First-principles data

Task: estimate the DFT (PBEsol) result for potassium pentaselenide (C2/m).
Answer: cell volume 388.0 Å³ and number of formula units Z 2

Task: estimate the PET-MAD-S 1.6 (machine-learned potential) result for Zr₂LaNaO₆ (R3).
Answer: cell volume (hexagonal axes) 406.1 Å³ and number of atoms in the cell 30